Computed values

Crystal & Space group & Case & Theory & Remark & Result \\
\hline
SrNi$_5$As$_3$ & Cmcm & - & DFT-r2SCAN & - & plasma frequency 2.57 eV; rms Fermi velocity 2.75 ×10⁵ m/s; resistivity times mean free path 22.4 ×10⁻¹⁶ Ω m²; lowest plasma frequency 2.09 eV; highest plasma frequency 3.06 eV; resistivity times mean free path along best axis 17.1 ×10⁻¹⁶ Ω m² \\
Cs$_2$K$_3$CuAs$_2$ & P6$_3$/mmc & - & r2SCAN+rVV10 & - & quadrupole coupling size (Cu) 45.8 MHz; highest NQR line (Cu) 22.9 MHz; field gradient Vzz (As) -0.39 ×10²¹ V/m²; field gradient's asymmetry (As) 0.00; quadrupole coupling size (As) 2.93 MHz; highest NQR line (As) 1.46 MHz \\
ordered Sc$_{0.25}$In$_{0.5}$Ga$_{0.25}$N & P3m1 & - & DFT-PBEsol & - & volume 14.1 Å³/atom \\
VRh$_8$Ga$_2$ & C2/m & - & DFT-r2SCAN & - & formation energy -0.35 eV/atom \\
Ca$_2$Mg$_2$Pd$_{15}$ & R$\bar{3}$m & - & DFT-r2SCAN & - & unscreened plasma energy of free electrons 3.39 eV; least unscreened plasma energy over polarisations 3.33 eV; lowest plasmon 7.82 eV; plasmonic quality −ε1/ε2 at 633 nm 0.48; sunlight absorbed by an opaque piece 35 %; daylight through a 10 nm film 30 % \\
SrPdZn$_2$Ge & Imm2 & - & DFT-r2SCAN & - & formation energy -0.50 eV/atom \\
Ge2S5 & P-1 & - & r2SCAN+rVV10 shifted to the HSE06 gap & - & refractive index at 589 nm (at 47° from c) 2.33; refractive index at 589 nm (at 4° from b) 2.42; refractive index at 589 nm (at 30° from a) 2.53 \\
ScPt$_2$Ga & P6$_3$/mmc & - & PET-OMat-S (machine-learned potential) & - & lowest optical phonon at the zone centre (negative if imaginary) 54.56 cm⁻¹ \\
NbSbTe$_4$ & Cmc2$_1$ & - & r2SCAN+rVV10 & - & mean Bader charge (Nb) 1.28 e; mean Bader charge (Sb) 0.32 e; mean Bader charge (Te) -0.40 e \\
Y2ScAlO6 & P21/c & - & DFT-r2SCAN & - & electrons per atom (filled shells, Y 4d) 1.2; band centre from the valence band top (filled shells, Y 4d) -2.36 eV; electrons per atom (filled shells, Sc 3d) 1.2; band centre from the valence band top (filled shells, Sc 3d) -2.39 eV; electrons per atom (filled shells, Al 3p) 0.6; band centre from the valence band top (filled shells, Al 3p) -3.35 eV \\
Co$_5$Ir$_4$ & I4/mmm & - & DFT-r2SCAN & - & site moments (Ir) 0.49 μB \\
BaF$_2$(111)/PbS(111) heterostructure & - & - & r2SCAN+rVV10 with HSE06 band edges & - & valence offset (film less substrate) -5.39 eV; conduction offset (film less substrate) 3.00 eV \\
Mn$_3$Ga$_2$Cl$_8$ & C2/m & - & r2SCAN+U+rVV10 & - & formation energy -1.33 eV/atom \\
ZrPtZn & P$\bar{6}$2m & - & DFT-r2SCAN & - & elastic constant (C11) 234 GPa; elastic constant (C12) 127 GPa; elastic constant (C13) 141 GPa; elastic constant (C33) 170 GPa; elastic constant (C44) 67.5 GPa \\
MgVB4 & Immm & - & DFT-r2SCAN & - & resistivity times mean free path along worst axis 47.7 ×10⁻¹⁶ Ω m² \\
MgMnSnO$_4$ & Imma & temp. 300 K & r2SCAN+U & - & lattice thermal conductivity (a) 16 W/(m K); lattice thermal conductivity (b) 20 W/(m K); lattice thermal conductivity (c) 16 W/(m K) \\
cubic zirconium oxide sulfide & - & - & DFT-r2SCAN & - & Fröhlich coupling α of the electrons 1.40; binding of the electrons' large polaron 85.0 meV; Fröhlich coupling α of the holes 1.25; binding of the holes' large polaron 76.1 meV; mass of the holes' large polaron 1.478 mₑ \\
C$_{14}$H$_{18}$N$_4$O$_2$S$_2$Si & C2 & - & r2SCAN+rVV10 shifted to the HSE06 gap & - & onset of direct absorption at 1 per μm 3.57 eV; theoretical onset above band gap 0.07 eV; onset of direct absorption at 10 per μm 3.93 eV; direct absorption at 589 nm 0.00 per μm; efficiency of an ideal solar cell 0.5 μm thick by direct absorption 1.0 % \\
CrRu3Zn2 & P4/mmm & - & SCAN+rVV10 & - & density of states within about 0.4 eV of the Fermi level 0.872 states/eV per atom; spin polarisation near the Fermi level 16.58 %; largest spin moment on one atom 1.279 μB \\
Mo$_2$Si & I4/mcm & - & DFT-PBEsol & - & density of states within about 0.4 eV of the Fermi level 0.732 states/eV per atom; highest zone-centre vibration of the computed cell 482.7 cm⁻¹ \\
NiHf$_2$S$_4$ & Cm & - & DFT-r2SCAN & - & shear modulus 46.4 GPa; Young's modulus 117 GPa; Poisson ratio 0.26; density 6.80 g/cm³; hydrostatic bulk modulus 78.6 GPa; universal anisotropy index 0.79 \\
Ag$_2$BeSiTe$_4$ & I$\bar{4}$ & - & HSE06 with spin-orbit coupling where it matters, averaged at 300 K, over all directions & - & mean hole mass in HSE06 0.40 mₑ \\
Sr$_3$BN$_3$ & P4/mmm & nitrogen vacancy defect ($\mathrm{Vac_{N}}$), 1c position, (x, y, z) = (0.5, 0.5, 0) & r2SCAN with HSE06 band edges & further charges may be stable & transition level above valence band (+2/+1) 0.91 eV; transition level below conduction band (+2/+1) 0.41 eV; transition level below conduction band (+1/0) 0.01 eV \\
Sr2GeO4 & Fddd & at 300 K & DFT-r2SCAN & - & cubic forces at classical thermal displacements percent of harmonic 17; four phonon percent of heat carrying phonons scattering 5; tunnelling percent of conductivity 7 \\
CaLa$_2$RhO$_6$ & R$\bar{3}$ & -1.5% (0001) biaxial strain & OFR2 & - & net magnetic moment 0.10 μB/atom \\
La$_3$Zn$_2$Ga & P4/mmm & - & DFT-r2SCAN & - & wavelength (dip in reflectance) 620 nm; reflectance (dip in reflectance) 59 % \\
Al$_7$C$_3$N$_3$ & P6$_3$mc & - & r2SCAN, harmonic & - & lowest optical phonon at Γ (negative if imaginary) by r2SCAN 58 cm⁻¹; highest phonon at Γ without the LO shift by r2SCAN 862 cm⁻¹; lowest phonon among the waves that double the cell (negative if imaginary) by r2SCAN 31 cm⁻¹; most imaginary phonon (negative, or 0 if there is none) by r2SCAN 0 cm⁻¹; top of the phonon spectrum by r2SCAN 905 cm⁻¹; mean phonon frequency by r2SCAN 490 cm⁻¹ \\
Hf$_5$C$_4$O & R$\bar{3}$m & constrained to the Ti$_5$C$_4$O lattice & DFT-PBEsol & - & elastic constant C33 758.0 GPa; elastic constant C44 366.2 GPa; Poisson's ratio (Hill average) 0.276; longitudinal speed of sound in a polycrystal 7.424 km/s; transverse speed of sound in a polycrystal 4.130 km/s; elastic Debye temperature 638.4 K \\
Au(O$_2$)F & C222$_1$ & - & r2SCAN+rVV10 & - & electron mass within layers 0.96 m_e; electron density of states mass 1.6 m_e; effective density of conduction states at 300 K 5.1e+19 per cm³; distance to the next conduction band 0.23 eV; hole mass 2.0 m_e; hole mass within layers 3.0 m_e \\
BiTa$_3$O$_9$ & P2$_1$/m & valence-band holes & r2SCAN + SOC & - & highest power factor over relaxation time (300 K) 12 ×10¹⁰ W/(m K² s); highest power factor over relaxation time (600 K) 20 ×10¹⁰ W/(m K² s); highest power factor over relaxation time (900 K) 22 ×10¹⁰ W/(m K² s) \\
hexagonal CdSe(11$\bar{2}$0)/NbO$_2$(101) heterostructure & - & - & r2SCAN+rVV10 with HSE06 band edges & - & valence offset (film less substrate) -0.98 eV; conduction offset (film less substrate) -1.04 eV \\
Ta2TcB2 & Cmmm & (111) surface & RPBE & on (111), next to Ta and Tc & barrier to splitting adsorbed N2 in RPBE 0.67 eV; transition-state energy for splitting N2 in RPBE 0.05 eV \\